DFT results

According to HSE06 + SOC, electron carriers in BaCa2O3 [P-3m1] has a highest power factor over relaxation time (300 K) of 12 ×10¹⁰ W/(m K² s), a highest power factor over relaxation time (600 K) of 34 ×10¹⁰ W/(m K² s) and a highest power factor over relaxation time (900 K) of 57 ×10¹⁰ W/(m K² s).
According to DFT (r2SCAN), SrBiO3 [C2/c] has a field gradient Vzz (Sr) of -5.75 ×10²¹ V/m², a field gradient's asymmetry (Sr) of 0.97, a quadrupole coupling size (Sr) of 42.4 MHz and a highest NQR line (Sr) of 6.50 MHz.
At the DFT (r2SCAN) level, Ti4Co8Ga3Ge [R-3m] shows an electrons per atom (filled shells, Ti 3d) of 3.0, a band centre from the Fermi level (filled shells, Ti 3d) of -2.50 eV, an electrons per atom (filled shells, Co 3d) of 7.9, a band centre from the Fermi level (filled shells, Co 3d) of -2.24 eV, an electrons per atom (filled shells, Ga 4s) of 1.2 and a band centre from the Fermi level (filled shells, Ga 4s) of -7.76 eV.
According to r2SCAN+D3(BJ), Lu2H2ClI3 [P3m1] has a hole mass (harmonic mean over directions) of 1.078 m_e.